First-principles data

compound & space group & functional & result \\
\hline
Bi$_2$WO$_7$ & I4mm, #107 & r2SCAN+rVV10 & unit cell volume (20 atoms) 332.2 Å³ \\
AgCu$_3$Zn$_4$ & P4/mmm, #123 & PBEsol & unit cell volume (8 atoms) 104.5 Å³; volume per atom 13.06 Å³ \\
GaGeSe & R-3m, #166 & r2SCAN+D4 & unit cell volume (hexagonal axes, 18 atoms) 435.1 Å³ \\
Na$_4$TaSb$_3$O$_{12}$ & P-1, #2 & PBE & unit cell volume (Z = 1) 237.5 Å³; volume per atom 11.88 Å³ \\
ZrW$_5$N$_6$ & C2/m, #12 & PBEsol & unit cell volume (Z = 2) 257.6 Å³ \\
Sr$_2$TiGeO$_6$ & Fm-3m, #225 & r2SCAN & unit cell volume (40 atoms) 458.0 Å³ \\
V$_{12}$Sn$_3$Si & Pmmm, #47 & r2SCAN & unit cell volume 234.9 Å³; number of formula units Z 1 \\
Mo$_2$Ir & P-6m2, #187 & optB88-vdW & unit cell volume (6 atoms) 92.53 Å³; volume per atom 15.42 Å³ \\
MnFeCo$_3$Pt$_3$ & R-3m, #166 & PET-OMat-S (machine-learned potential) & unit cell volume (hexagonal axes, 24 atoms) 319.1 Å³ \\
dipotassium diselenide & Immm, #71 & PBEsol & unit cell volume (8 atoms) 286.4 Å³ \\
Na$_3$PoS$_2$ & Ibam, #72 & r2SCAN+rVV10 & unit cell volume 593.8 Å³; number of atoms in the cell 24 \\
ZrV$_2$C & Cmcm, #63 & r2SCAN & unit cell volume 205.7 Å³; number of atoms in the cell 16 \\